{"compound": "tetragonal Al6TaTi", "space_group": "P4/mmm", "method": "DFT-r2SCAN", "unit-cell volume (Z = 1) [Å³]": 125.2, "volume per atom [Å³]": 15.65}
{"compound": "tetragonal CGePb2", "space_group": "P-4m2", "method": "PET-OMAD-S (machine-learned potential)", "unit-cell volume (Z = 1) [Å³]": 97.81}